Simulation summary

When RuV2Si6 [#66] is calculated with r2SCAN meta-GGA, the volume is 12.5 Å³ per atom.
We ran r2SCAN meta-GGA on the (001) surface of SrSc4O6 [Cmcm] (ending in SrO over O) and found that its work function is 2.84 eV.
We ran r²SCAN with HSE06 band edges on N vacancy in Mg3N2 [Ia-3] (site 8a at 0 0 0, in the growth that favours it most) and found that its formation energy with Fermi level in mid gap is 0.27 eV.
When ZnCr3S6O24(01-12) [#146] (O termination above a half-occupied layer of O and O and, on the other side, a half-occupied layer of O termination above O) is calculated with r2SCAN meta-GGA, the mean surface energy is 0.51 J/m² and the mean tensile surface stress averaged over directions is 0.8 N/m.
When Ag8Ta [#139] (at 2 GPa) is calculated with DFT (PBEsol), the density of states within about 0.2 eV of the Fermi level is 0.392 states/eV per atom.
We ran DFT (PBEsol) on Mo2CSi [#31] and found that its resistivity at 300 K is 65.1 μΩ cm.
When Sc3N2S [P63/mmc] is calculated with r2SCAN meta-GGA, the mean Bader charge (Sc) is 1.77 e, the mean Bader charge (N) is -1.96 e and the mean Bader charge (S) is -1.39 e.
When AuCuSr2 [#11] is calculated with r2SCAN meta-GGA, the elastic constant (C11) is 54.0 GPa, the elastic constant (C12) is 26.1 GPa, the elastic constant (C13) is 22.3 GPa, the elastic constant (C22) is 64.5 GPa, the elastic constant (C23) is 26.2 GPa and the elastic constant (C33) is 58.2 GPa.